Simulation summary

tetragonal calcium indium antimonide (CaIn2Sb) [P4/mmm] by WC -> unit cell volume 105.7 Å³, number of atoms in the cell 4
monoclinic scandium gallium oxide (Sc3GaO) [C2/c] by HSE -> unit cell volume 356.8 Å³, number of formula units Z 4
monoclinic SnSi5C2Ge4 [Cm] by GFN1-xTB (tight binding) -> unit cell volume 455.0 Å³, number of formula units Z 2, volume per atom 18.96 Å³
CdZnTe2 [P3m1] by PET-OMat-S (machine-learned potential) -> unit cell volume 131.6 Å³, number of formula units Z 1
orthorhombic cesium silver palladium selenide (CsAgPdSe2) [Imm2] by HSE -> unit cell volume (10 atoms) 305.1 Å³, volume per atom 30.51 Å³
tetragonal Cd4S2TeSe [I-42m] by PET-OMAD-S (machine-learned potential) -> unit cell volume 443.9 Å³, number of formula units Z 2
tetragonal ordered LiBr0.5Cl0.5 [P4/mmm] by PET-OMAD-S (machine-learned potential) -> unit cell volume 72.37 Å³, number of atoms in the cell 4
rhombohedral radium platinum chloride (RaPtCl6) [R-3m] by r²SCAN -> unit cell volume (hexagonal axes) 641.8 Å³, number of formula units Z 3
monoclinic magnesium vanadium oxide (Mg5VO6) [C2/m] by r²SCAN -> unit cell volume 226.4 Å³, number of atoms in the cell 24
tetragonal MgHf intermetallic [P4/nmm] by r²SCAN -> unit cell volume (4 atoms) 89.88 Å³
cubic ScAgSn intermetallic [F-43m] by rSCAN -> unit cell volume 272.0 Å³, number of formula units Z 4
orthorhombic tridymite (SiO2) [C222_1] by Tersoff (force field) -> unit cell volume 377.0 Å³, number of atoms in the cell 24, volume per atom 15.71 Å³
cubic rubidium tungsten chloride (Rb2WCl6) [Fm-3m] by r²SCAN -> unit cell volume 985.6 Å³, number of formula units Z 4
orthorhombic BaF2 [Pnma] by PET-OMAD-S (machine-learned potential) -> unit cell volume (12 atoms) 211.0 Å³, volume per atom 17.58 Å³
marcasite-type OsTe2 by r²SCAN+rVV10 -> unit cell volume (6 atoms) 137.9 Å³, volume per atom 22.99 Å³
Zr2Al3C4 [P63/mmc] by GGA-PBE -> unit cell volume (Z = 2) 217.7 Å³
orthorhombic IrPt4 intermetallic [Immm] by GGA-PBEsol -> unit cell volume (Z = 2) 148.2 Å³
trigonal strontium gallium antimonide (SrGaSb) [P3m1] by r²SCAN -> unit cell volume 88.84 Å³, number of atoms in the cell 3
rhombohedral Rb3Ag3Bi2 intermetallic [R-3m] by r²SCAN+rVV10 -> unit cell volume (hexagonal axes, 24 atoms) 811.7 Å³
NiAgIn4 [I422] by SevenNet-0 (machine-learned potential) -> unit cell volume 254.5 Å³, number of atoms in the cell 12
NaCl-type YbSe by r²SCAN -> unit cell volume (8 atoms) 197.5 Å³, volume per atom 24.69 Å³
monoclinic Cs5OBr2 [C2] by r²SCAN+rVV10 -> unit cell volume 853.3 Å³, number of formula units Z 2
trigonal tantalum zirconium nitride (TaZrN2) [P3m1] by MACE-MPA-0 (machine-learned potential) (remark: doubtful: it relaxed to a cell whose proportions differ from the given one's by over 8%) -> unit cell volume 54.82 Å³, number of formula units Z 1
Ag3Cu [Pmm2] by r²SCAN -> unit cell volume 63.88 Å³, number of formula units Z 1
monoclinic AcZn2PAs3N [Cm] by GGA-PBEsol -> unit cell volume 330.2 Å³, number of atoms in the cell 16, volume per atom 20.64 Å³
rhombohedral sodium bismuth titanium oxide (NaBiTi2O6) [R3] by PBEsol+U -> unit cell volume (hexagonal axes, 30 atoms) 354.9 Å³
tetragonal Eu2ZnGe2OS6 [P-42_1m] by BEEF-vdW -> unit cell volume 565.2 Å³, number of formula units Z 2, volume per atom 23.55 Å³
orthorhombic titanium nitride (Ti4N3) [Cmmm] by r²SCAN -> unit cell volume 150.1 Å³, number of formula units Z 2
monoclinic strontium silver gold oxide (Sr2AgAuO4) [C2/m] by HSE -> unit cell volume (16 atoms) 251.7 Å³
hexagonal rubidium magnesium antimonide (RbMgSb) [P-6m2] by HSEsol -> unit cell volume (Z = 1) 111.2 Å³
tetragonal potassium lanthanum chromium oxide (KLaCr2O6) [P4/mmm] by r²SCAN -> unit cell volume (Z = 1) 111.7 Å³
orthorhombic calcium silver phosphide (CaAg4P2) [Cmmm] by r²SCAN -> unit cell volume 257.2 Å³, number of formula units Z 2, volume per atom 18.37 Å³